crystal  space group  method  result
Mg<sub>3</sub>Mn<sub>2</sub>FeGe<sub>3</sub>  Pmmn, orthorhombic  r2SCAN  volume of the conventional unit cell 304.4 Å³; number of atoms in the cell 18; volume per atom 16.91 Å³
Ba3Ge2P4  C2/c  r2SCAN+rVV10  conventional cell volume 1046 Å³; number of atoms in the cell 36
PbGeO<sub>4</sub>  Cmmm, orthorhombic  PBE  conventional cell volume 146.0 Å³; number of atoms in the cell 12
Te2Se2O3  P1  r2SCAN+rVV10  unit cell volume 1181 Å³; number of atoms in the cell 56
PbSc<sub>2</sub>TiO<sub>6</sub>  R32, rhombohedral  LDA  volume of the conventional unit cell (hexagonal axes) 362.7 Å³; number of atoms in the cell 30
PbB2HfO6  R-3  LDA  unit cell volume (hexagonal axes) 351.7 Å³; number of atoms in the cell 30
CaAgIn<sub>4</sub>  Cmcm, orthorhombic  PBEsol  cell volume V (24 atoms) 578.6 Å³
Ta<sub>2</sub>VO<sub>6</sub>  C2/m, monoclinic  PBEsol  unit-cell volume (Z = 2) 219.1 Å³; volume per atom 12.17 Å³